DFT results

1. Mo2O5 (space group C2/c): r2SCAN+U unit cell volume (56 atoms) 846.2 Å³
2. CsCuTiN₂ (space group P-4m2): DFT (PBEsol) conventional cell volume 86.09 Å³, number of formula units Z 1
3. CrO (space group P4₂/m): r2SCAN+U unit cell volume 175.8 Å³, number of formula units Z 8
4. ErCuP₂ (space group Pnma): DFT (r2SCAN) volume of the unit cell (Z = 4) 265.0 Å³
5. K2AlInTe4 (space group I-42m): DFT (PBEsol) unit cell volume 517.4 Å³, number of formula units Z 2
6. In₅Ga₂Sn₄ (space group C2/m): DFT (r2SCAN) cell volume V 566.5 Å³, number of atoms in the cell 22, volume per atom 25.75 Å³
7. PtAgCu2 (space group I4/mmm): MACE-MPA-0 (machine-learned potential) volume of the conventional unit cell (8 atoms) 115.3 Å³
8. In₃GaP₄ (space group P-43m): DFT (r2SCAN) volume of the unit cell 194.4 Å³, number of formula units Z 1
9. Cd₂Sc₂AlGaO₈ (space group Pm): DFT (PBEsol) volume of the unit cell 168.6 Å³, number of formula units Z 1
10. LiSr₃SbO₆ (space group R-3c): r2SCAN+rVV10 unit cell volume (hexagonal axes) 920.0 Å³, number of formula units Z 6
11. Sn₂SI₂ (space group C2/m): r2SCAN+rVV10 unit-cell volume (20 atoms) 769.0 Å³, volume per atom 38.45 Å³
12. YIr₂Ga₂ (space group I4/mmm): DFT (PBEsol) unit cell volume 174.2 Å³, number of atoms in the cell 10
13. δ1-MoN: optB88-vdW unit cell volume 20.59 Å³, number of formula units Z 1
14. Li₃SbTe₄ (space group I-42m): r2SCAN+D3(BJ)-ATM volume of the conventional unit cell (16 atoms) 505.1 Å³
15. BeFe2Si (space group P4/mmm): hybrid DFT (HSE06) (remark: doubtful: it relaxed to a cell whose proportions differ from the given one's by over 8%) unit cell volume 44.84 Å³, number of atoms in the cell 4
16. Sr2C2S (space group P4/nmm): DFT (r2SCAN) cell volume V (Z = 2) 226.6 Å³